DFT results

[r2SCAN with spin–orbit coupling] SrPt4P6 in C2/c (remark: The undoped crystal's own electrons and holes change the coefficient by 10 μV/K or more up to 10¹⁸ per cm³ at 600 K and up to 10¹⁹ at 900 K, and the second set's often at heavier doping and lower temperature too. Those values, of which some even have their sign reversed, hang on the gap, and on giving electrons and holes the same relaxation time. r2SCAN usually makes a gap too narrow. HSE06 gives these bands a gap of 0.84 eV): undoped Seebeck coefficient with scattering by density of states (300 K) = -793 μV/K, undoped Seebeck coefficient with scattering by density of states (600 K) = -442 μV/K, undoped Seebeck coefficient with scattering by density of states (900 K) = -308 μV/K
[r2SCAN+rVV10] Ca8NiCu2 in C2/m: interband ε2 (3 eV) = 3.1, interband ε2 (5 eV) = 2.2
[r2SCAN with HSE06 band edges] BiRhSe in P213, F on Se's site, in the growth that favours it most (remark: further charges may be stable): formation energy with Fermi level at valence band top (charge +1) = 1.03 eV, formation energy with Fermi level at valence band top (charge 0) = 1.71 eV
[r²SCAN] Au5Ag in P-62m, (10-10) slab, d_slab = 4.3 Å: density of states within about 0.2 eV of the Fermi level = 0.231 states/eV per atom
[HSE06] MgCuAs in P4/nmm, Al substitutional on Mg (remark: further charges may be stable): transition level above valence band (+1/0) = 0.22 eV, transition level below conduction band (+1/0) = 0.01 eV
[r²SCAN] VMo2Cr in Fm-3m: mean Bader charge (V) = 0.66 e, mean Bader charge (Mo) = -0.40 e, mean Bader charge (Cr) = 0.13 e
[r2SCAN with HSE06 band edges] wolframite-type ScTaO4, Ta vacancy (remark: further charges may be stable): transition level above valence band (0/-1) = 2.16 eV, transition level below conduction band (0/-1) = 3.64 eV, transition level above valence band (-1/-2) = 2.41 eV, transition level below conduction band (-1/-2) = 3.39 eV, transition level above valence band (-2/-5) = 2.58 eV, transition level below conduction band (-2/-5) = 3.22 eV
[r²SCAN] Ni7Si8 in P2/m: states at the Fermi level per eV per atom of its element (Ni 3d) = 0.32, states at the Fermi level per eV per atom of its element (Si 3p) = 0.22